| formula | symmetry | method | result |
|---|---|---|---|
| HfK2Se3 | R-3 | r2SCAN+rVV10 | volume of the conventional unit cell (hexagonal axes) 1009 Å³; number of formula units Z 6 |
| Co2FeSi6 | P-3m1 | r2SCAN | volume of the conventional unit cell (Z = 1) 113.5 Å³ |
| rocksalt AgCl | - | r2SCAN | volume of the conventional unit cell (8 atoms) 170.5 Å³; volume per atom 21.31 Å³ |
| RuAg | Pmma | PBEsol | volume of the conventional unit cell (4 atoms) 60.49 Å³; volume per atom 15.12 Å³ |